Computed values

LDA run on monoclinic Nb2Se3 in P21/m (remark: doubtful: it includes the strain energy of another functional's geometry) finished: formation energy = -0.91 eV per atom
r²SCAN run on V2Fe3Pt4 in C2/m finished: μ_0M_s = 0.56 T, spin polarisation at the Fermi level = -14 %
r²SCAN run on HfO2 covered by Nb3Mo (remark: a learned potential made the glass; this method failed a lab check: effective work function on HfO₂) finished: gate electrode EWF = 3.753 eV
r²SCAN run on monoclinic Ba2CuCoN2 in P21/c finished: formation energy = -0.53 eV per atom
r²SCAN+rVV10 run on orthorhombic barium zirconium selenide in Pnma finished: hole effective mass along a = 0.36 m₀, hole effective mass along [010] = 0.63 m₀, c-axis hole effective mass = 1.7 m₀
PBE0 run on baddeleyite-type hafnium oxide, Nb_{Hf}-S_{O} pair (remark: a level of Nb_Hf–S_O may be missing) finished: complex binding energy ((Nb_{Hf}–S_{O})⁺⁵ from Nb_{Hf}⁺¹ + S_{O}⁺⁴, positive = bound) = -0.63 eV, complex binding energy ((Nb_{Hf}–S_{O})⁺³ from Nb_{Hf}⁺¹ + S_{O}⁺², positive = bound) = -0.29 eV, complex binding energy ((Nb_{Hf}–S_{O})⁺¹ from Nb_{Hf}⁺¹ + S_{O}⁰, positive = bound) = 0.25 eV, complex binding energy ((Nb_{Hf}–S_{O})⁰ from Nb_{Hf}⁰ + S_{O}⁰, positive = bound) = 0.35 eV, complex binding energy ((Nb_{Hf}–S_{O})⁻¹ from Nb_{Hf}⁻¹ + S_{O}⁰, positive = bound) = 0.59 eV
r²SCAN+rVV10 run on Na5Ce3Se8 in R-3m finished: formation energy = -1.72 eV per atom
r²SCAN run on tetragonal Y5RhZn4 in P4/mmm finished: wavelength of the reflectance dip = 420 nm, R_min at the reflectivity dip = 44 %
HSE run on monoclinic monocalcium aluminate in P21/m, Al_{i} defect finished: (+3/+2) defect level above the top of the valence band = 3.19 eV, (+3/+2) defect level below the bottom of the conduction band = 3.69 eV, (+2/+1) defect level above the top of the valence band = 3.91 eV, (+2/+1) defect level below the bottom of the conduction band = 2.97 eV, (+1/0) defect level above the top of the valence band = 6.11 eV, (+1/0) defect level below the bottom of the conduction band = 0.77 eV
HSE run on rhombohedral NaHoSe2 in R-3m, electrons finished: absolute Seebeck coefficient S(T = 600 K) at doping level N = 1e+18 cm⁻³ = -611 μV K⁻¹, absolute Seebeck coefficient S(T = 600 K) at doping level N = 1e+19 cm⁻³ = -413 μV K⁻¹, absolute Seebeck coefficient S(T = 600 K) at doping level N = 1e+20 cm⁻³ = -222 μV K⁻¹, absolute Seebeck coefficient S(T = 600 K) at doping level N = 1e+21 cm⁻³ = -76 μV K⁻¹
r²SCAN+rVV10 run on tetragonal MgCdZn2Te4 in I-42m finished: conduction-band density-of-states effective mass = 0.14 m₀, electron effective density of states (Nc) at 300 K = 1.3e+18 cm⁻³, energy separation between the two lowest conduction bands = 0.91 eV, hole mass = 0.60 m₀, density of states effective mass of holes = 1.4 m₀, effective density of states for holes at T = 300 K = 4.2e+19 cm⁻³
r²SCAN+rVV10 run on orthorhombic K3NbS4 in Pnma finished: one-dimensional rms displacement of K atoms at 0 K = 0.069 angstrom, one-dimensional rms displacement of Nb atoms at 0 K = 0.042 angstrom, one-dimensional rms displacement of S atoms at 0 K = 0.065 angstrom
r²SCAN+rVV10 run on triclinic BiAlBr6 in P-1 finished: conduction-band effective mass = 0.95 m₀
r²SCAN+rVV10 run on triclinic Mg2In2Bi in P-1 finished: K0 = 45 GPa
PBEsol+DMFT run on hexagonal IrCo11 in P-62m finished: max. long-lived d moment (PM state) = 0.810 μ_B, largest instantaneous d-shell moment m_inst = 1.638 μ_B, quasiparticle mass enhancement = 2.043
r²SCAN+rVV10 run on R-3m KPrS2(0001) on P-3m1 SrZn2P2(0001) finished: W_sep = 0.33 J m⁻², minimum interfacial distance = 3.32 angstrom, interface dipole potential step ΔV = -1.63 eV
r²SCAN run on hexagonal Tm5Tl3 in P63/mcm finished: volume = 27.5 Å³/atom
DD-RSH-CAM run on Cd2ZnO3 in Imm2, O vacancy, site 2b at 0 0.5 0.72 (remark: further charges may be stable) finished: (+2/+1) defect level above the top of the valence band = 1.74 eV, (+2/+1) defect level below the bottom of the conduction band = 0.04 eV, (+1/0) defect level above the top of the valence band = 1.75 eV, (+1/0) defect level below the bottom of the conduction band = 0.03 eV
r²SCAN+rVV10 run on monoclinic MoTe2(001) with a V2AlC(0001) overlayer finished: W_sep = 2.02 J m⁻², minimum interfacial distance = 2.50 angstrom, junction contact potential = 0.20 eV
r²SCAN run on cubic TlAgMg2F6 in Fm-3m finished: E_hull = 19 meV/atom, cohesive energy Ec = 4.27 eV per atom, volumetric mass density = 6.17 g/cm^3, formation energy with SOC = -2.886 eV per atom
r²SCAN run on tetragonal YPd4Au8 in I4/mmm finished: Fermi-level DOS including spin-orbit effects = 0.32 per eV per atom
r²SCAN+rVV10 run on SrMgTe2 in R-3m finished: Vzz(Sr) = -0.75 ×10²¹ V/m², EFG asymmetry parameter η at the Sr site = 0.00, absolute value of the nuclear quadrupole coupling constant of strontium = 5.51 MHz, highest zero-field quadrupole resonance frequency of the Sr nuclei = 0.918 MHz, Vzz(Mg) = 0.178 ×10²¹ V/m², EFG asymmetry parameter η at the Mg site = 0.00
r²SCAN run on Zr4InC2 in R-3m finished: 2p-projected electron count per C site in the occupied bands = 3.3, C 2p-band center vs. EF (occupied states) = -3.24 eV
EAM (force field) run on orthorhombic TaCoPtAl5 in Pmm2 (remark: doubtful: it relaxed to a cell whose proportions differ from the given one's by over 8%) finished: lowest optical phonon frequency at Γ (imaginary shown as negative) = 79.96 cm^-1